formula, space group, method, result
U₂Np₃TaN₆, No. 12, r2SCAN meta-GGA, nearest neighbours (Ta–N) 2.22 Å; nearest neighbours (U–N) 2.36 Å; nearest neighbours (Np–N) 2.46 Å
U₄Ru₇As₆, No. 229, r2SCAN meta-GGA, nearest neighbours (Ru–As) 2.61 Å; nearest neighbours (U–Ru) 2.95 Å
SrPt₂Au₁₀, No. 69, r2SCAN meta-GGA, nearest neighbours (Pt–Au) 2.73 Å; nearest neighbours (Au–Au) 2.75 Å; nearest neighbours (Sr–Au) 3.20 Å
Zr₃NbSe₈, No. 166, r2SCAN+rVV10, nearest neighbours (Nb–Se) 2.63 Å; nearest neighbours (Zr–Se) 2.68 Å
TlCe₂S₆, No. 71, r2SCAN+rVV10, nearest neighbours (S–S) 2.07 Å; nearest neighbours (Ce–S) 2.80 Å; nearest neighbours (Tl–S) 3.31 Å
Ca₃Cu₂Au₄, No. 12, r2SCAN meta-GGA, nearest neighbours (Cu–Au) 2.54 Å; nearest neighbours (Ca–Au) 3.07 Å
Zn₂SnSe₄, No. 111, r2SCAN+rVV10, nearest neighbours (Zn–Se) 2.46 Å; nearest neighbours (Sn–Se) 2.55 Å
Mg₂MnTaN₄, No. 10, r2SCAN meta-GGA, nearest neighbours (Mn–N) 2.04 Å; nearest neighbours (Ta–N) 2.06 Å; nearest neighbours (Mg–N) 2.18 Å
MnWO₃, No. 148, r2SCAN+U, nearest neighbours (W–O) 2.05 Å; nearest neighbours (Mn–O) 2.08 Å
K2EuO3, C2/c, r2SCAN meta-GGA, nearest neighbours (Eu–O) 2.25 Å; nearest neighbours (K–O) 2.60 Å
ZnNbF₆, No. 12, r2SCAN meta-GGA, nearest neighbours (Nb–F) 1.97 Å; nearest neighbours (Zn–F) 2.00 Å
Ti₃NiZn₂, No. 123, r2SCAN meta-GGA, nearest neighbours (Ti–Ni) 2.60 Å; nearest neighbours (Ti–Zn) 2.72 Å
Ba3Te2Br, C2/m, r2SCAN+rVV10, nearest neighbours (Ba–Te) 3.42 Å; nearest neighbours (Ba–Br) 3.45 Å
brannerite-type zinc metavanadate, No. 12, r2SCAN meta-GGA, nearest neighbours (V–O) 1.66 Å; nearest neighbours (Zn–O) 1.96 Å
Ti₆TaNb₂, No. 72, r2SCAN meta-GGA, nearest neighbours (Nb–Nb) 2.73 Å; nearest neighbours (Ti–Ti) 2.74 Å; nearest neighbours (Ti–Ta) 2.79 Å
LaYCo₃, No. 63, r2SCAN meta-GGA, nearest neighbours (Co–Co) 2.27 Å; nearest neighbours (Y–Co) 2.92 Å; nearest neighbours (La–Co) 3.12 Å
Na5LiCl6, C2/m, r2SCAN meta-GGA, nearest neighbours (Li–Cl) 2.66 Å; nearest neighbours (Na–Cl) 2.76 Å
Sr₂ZnSbAs, No. 36, r2SCAN+rVV10, nearest neighbours (Zn–As) 2.43 Å; nearest neighbours (Zn–Sb) 2.63 Å; nearest neighbours (Sr–As) 3.16 Å
Rb₂USe₃, No. 12, r2SCAN+rVV10, nearest neighbours (U–Se) 2.87 Å; nearest neighbours (Rb–Se) 3.25 Å
Ca₄Ag₃Si, No. 166, r2SCAN meta-GGA, nearest neighbours (Ca–Ag) 3.09 Å; nearest neighbours (Ca–Si) 3.12 Å
CrB-type strontium monosilicide, -, r2SCAN meta-GGA, nearest neighbours (Si–Si) 2.49 Å; nearest neighbours (Sr–Si) 3.26 Å
Y₂Ir₃PtGe₄, No. 115, r2SCAN meta-GGA, nearest neighbours (Ir–Ge) 2.39 Å; nearest neighbours (Pt–Ge) 2.52 Å; nearest neighbours (Y–Ir) 3.17 Å
Ba3Yb2O5Cl2, I4/mmm, r2SCAN meta-GGA, nearest neighbours (Yb–O) 2.09 Å; nearest neighbours (Ba–O) 2.73 Å; nearest neighbours (Yb–Cl) 2.99 Å
CaCo₄O₈, No. 12, r2SCAN+U, nearest neighbours (Co–O) 1.77 Å; nearest neighbours (Ca–O) 2.53 Å